Within r2SCAN meta-GGA, SrPt(BO3)2 in R-3 (calculated at 600 K) is found to have a median free path (heat carriers) of 26 nm, a median speed (heat carriers) of 3.0 km/s and a median lifetime (heat carriers) of 6.9 ps. Within r2SCAN meta-GGA, Ba2Ti4O9F2 in C2/m (calculated at 300 K) is found to have a median free path (heat carriers) of 22 nm, a median speed (heat carriers) of 3.0 km/s and a median lifetime (heat carriers) of 7.1 ps.